Simulation summary

Compound & Space group & Theory & Remark & Result \\
\hline
Mg2CdZnO4 & P4mm & PBEsol & - & unit-cell volume 84.77 Å³; number of atoms in the cell 8 \\
ScIn & Pm-3m & r²SCAN & - & unit-cell volume 44.58 Å³; number of atoms in the cell 2 \\
Ag$_{3}$Sb & #164 & optB86b-vdW & - & unit-cell volume 78.98 Å³; number of atoms in the cell 4; volume per atom 19.74 Å³ \\
Mg$_{2}$ZnP$_{2}$ & #156 & HSE06 & - & unit-cell volume (5 atoms) 91.80 Å³; volume per atom 18.36 Å³ \\
FeB-type ThSi & - & r²SCAN & - & unit-cell volume (8 atoms) 195.1 Å³ \\
CrCu5 & Cmmm & SOGGA & not the ground state & unit-cell volume 140.6 Å³; number of formula units Z 2 \\
PbSi$_{3}$C & #12 & PBE & - & unit-cell volume (20 atoms) 380.1 Å³ \\
HfSnSSe$_{3}$ & #156 & MACE-MPA-0+D3(BJ) (machine-learned potential) & - & unit-cell volume 147.4 Å³; number of formula units Z 1 \\
Li$_{3}$Mn$_{2}$SiTe$_{6}$ & #5 & r²SCAN & - & unit-cell volume (Z = 2) 723.1 Å³; volume per atom 30.13 Å³ \\
BaAuH3 & R3m & PBEsol & - & unit-cell volume (hexagonal axes) 230.1 Å³; number of formula units Z 3; volume per atom 15.34 Å³ \\
Ti$_{4}$MgSiC$_{2}$ & #187 & r²SCAN+SOC & - & unit-cell volume 113.1 Å³; number of atoms in the cell 8 \\
4H-Ge & - & LDA & - & unit-cell volume (8 atoms) 181.9 Å³ \\
La$_{17}$GdCu$_{6}$O$_{36}$ & #8 & r²SCAN+U & - & unit-cell volume 1774 Å³; number of atoms in the cell 120 \\
CoRhAs$_{2}$ & #26 & PBEsol & - & unit-cell volume (8 atoms) 112.6 Å³ \\
SnO2 & P3121 & SevenNet-0+D3(BJ) (machine-learned potential) & - & unit-cell volume (Z = 3) 142.2 Å³ \\
Sc$_{2}$MoN$_{4}$ & #18 & r²SCAN & - & unit-cell volume (14 atoms) 158.6 Å³; volume per atom 11.33 Å³ \\
RuHfPb$_2$O$_6$ & I4/m & CHGNet 0.3.0 (machine-learned potential) & - & unit-cell volume 268.0 Å³; number of atoms in the cell 20 \\
NiZn$_{4}$ & #87 & r²SCAN & - & unit-cell volume 128.7 Å³; number of formula units Z 2 \\
chalcopyrite GaAlAs2 & I-42d & PBEsol & - & unit-cell volume 364.3 Å³; number of atoms in the cell 16 \\
HfNb$_{7}$N$_{8}$ & #65 & PBEsol & - & unit-cell volume 339.3 Å³; number of formula units Z 2; volume per atom 10.60 Å³ \\
MoNbNi & #46 & PBEsol & - & unit-cell volume 173.5 Å³; number of formula units Z 4; volume per atom 14.46 Å³ \\
Zr$_{5}$MnAs$_{3}$ & #193 & r²SCAN & - & unit-cell volume (Z = 2) 332.3 Å³ \\
RuBeGe & #62 & r²SCAN & - & unit-cell volume (Z = 4) 149.8 Å³; volume per atom 12.48 Å³ \\
HfTiSi2S8 & I-4m2 & PBEsol & - & unit-cell volume 472.3 Å³; number of atoms in the cell 24 \\
Er$_{2}$CF$_{2}$ & #164 & r²SCAN & - & unit-cell volume (Z = 1) 70.15 Å³ \\
ZrCuGe$_{2}$ & #129 & OFR2 & - & unit-cell volume 129.7 Å³; number of formula units Z 2; volume per atom 16.21 Å³ \\
Cs$_{3}$Cu$_{4}$Hg(SO$_{4}$)$_{8}$ & #1 & r²SCAN+U & - & unit-cell volume (Z = 1) 703.7 Å³ \\
GaAl$_{4}$As$_{5}$ & #160 & PBEsol & - & unit-cell volume (hexagonal axes) 686.3 Å³; number of formula units Z 3 \\
RaSiO3 & Cmc21 & r²SCAN & - & unit-cell volume (Z = 4) 340.0 Å³; volume per atom 17.00 Å³ \\
CsCuSe$_{2}$ & #63 & r²SCAN+rVV10 & - & unit-cell volume (16 atoms) 605.8 Å³; volume per atom 37.86 Å³ \\
HfZrTi$_{2}$V$_{2}$Ru$_{2}$ & #115 & SevenNet-l3i5 (machine-learned potential) & not the ground state & unit-cell volume 131.9 Å³; number of atoms in the cell 8 \\
GaAlBi2 & R3m & r²SCAN & - & unit-cell volume (hexagonal axes) 386.2 Å³; number of atoms in the cell 12 \\